Calculated properties

Compound & Space group & System & Functional & Remark & Result \\
\hline
Y5Ag2Si2 & No. 64 & - & r²SCAN & - & width of hyperbolic range 0.00 eV; mean interband ε2 from 800 to 2500 nm 29 \\
NiAu4Zn2 & No. 139 & - & r²SCAN & - & electrons per atom (filled shells, Ni 3d) 9.0; band centre from the Fermi level (filled shells, Ni 3d) -1.30 eV; electrons per atom (filled shells, Au 5d) 9.7; band centre from the Fermi level (filled shells, Au 5d) -4.87 eV; electrons per atom (filled shells, Zn 3d) 10; band centre from the Fermi level (filled shells, Zn 3d) -7.62 eV \\
Lu3ScC2F4 & No. 8 & - & r2SCAN+D3(BJ) & doubtful & mean electronic relative permittivity 5.880; long-wavelength refractive index (mean over directions) 2.425 \\
BaSnGe3O9 & P-6c2 & - & r2SCANh & - & electronic permittivity 2.93; lowest optical vibration at Γ 55 cm⁻¹; highest vibration at Γ, with the longitudinal shift 935 cm⁻¹ \\
Br (elemental bromine) & No. 71 & - & PET-OMat-S (machine-learned potential) & doubtful: it includes the strain energy of another functional's geometry & energy relative to the Cmce structure 128.9 meV/atom \\
Sc5Sb2Te2 & No. 64 & - & r²SCAN & - & volume 23.8 Å³/atom \\
ZnB12O14(OH)10 & No. 14 & - & r2SCAN0 & - & calculated least direct gap 9.04 eV \\
Cs3Y3PuO8 & No. 166 & - & r²SCAN & - & energy of formation -3.02 eV/atom \\
C16H15NOS & No. 9 & - & r2SCAN+rVV10 & - & field gradient Vzz (O) -14.9 ×10²¹ V/m²; field gradient's asymmetry (O) 0.28; quadrupole coupling size (O) 9.24 MHz; highest NQR line (O) 2.73 MHz; field gradient Vzz (N) -8.64 ×10²¹ V/m²; field gradient's asymmetry (N) 0.14 \\
NiCu & No. 166 & (10-11) facet, 6.4-Å-thick slab & HSE & - & calculated band gap 0.00 eV \\
Sc3GaO6 & No. 36 & - & r²SCAN & - & bulk over shear modulus 2.36; longitudinal sound speed 7.75 km/s; transverse sound speed 4.04 km/s; mean sound speed 4.52 km/s; Debye temperature 604 K; minimum lattice thermal conductivity 1.8 W/(m K) \\
SiO2-CaO glass (molar ratio 69:31) & - & - & r2SCAN with HSE06's shift & a learned potential made the glass & calculated Tauc gap 6.402 eV; refractive index at 633 nm 1.555 \\